compound; symmetry; theory; result
LiZn2AlSe4; I-4; PET-MAD-S 1.6 (machine-learned potential); "cell volume (Z = 2) 363.9 Å³; volume per atom 22.75 Å³"
RuRhAl2; Fm-3m; MACE-MPA-0 (machine-learned potential); "volume of the conventional unit cell 216.1 Å³; number of formula units Z 4; volume per atom 13.51 Å³"
monoclinic BiRh2AsS2; P21, No. 4; PET-OMat-S (machine-learned potential); "cell volume V 220.6 Å³; number of formula units Z 2; volume per atom 18.39 Å³"
tetragonal HgTi2N2; P4mm, No. 99; PET-OMAD-S (machine-learned potential); unit-cell volume (5 atoms) 79.36 Å³
defect pyrochlore W2CsO6; -; r²SCAN; "unit cell volume 1103 Å³; number of atoms in the cell 72"
Ga2GeS; I-42d; r2SCAN+rVV10; volume of the unit cell (Z = 4) 348.6 Å³
Ti2V4In3N3; C2/c; r²SCAN; "volume of the unit cell 662.4 Å³; number of formula units Z 4; volume per atom 13.80 Å³"
Li2MgBr4; Fmmm; r2SCAN+rVV10; "unit cell volume 1284 Å³; number of atoms in the cell 56; volume per atom 22.92 Å³"
trigonal In2Au2Sb; P-3m1, No. 164; r²SCAN; cell volume V (5 atoms) 120.6 Å³
Ca2Ta8C9; R-3m; r²SCAN; "unit cell volume (hexagonal axes) 715.9 Å³; number of atoms in the cell 57"
tetragonal VLiN2; I-42d, No. 122; revTPSS; "cell volume V (16 atoms) 178.5 Å³; volume per atom 11.16 Å³"
CaLaAlSi2; Pnma; PBEsol; "volume of the conventional unit cell (Z = 4) 438.6 Å³; volume per atom 21.93 Å³"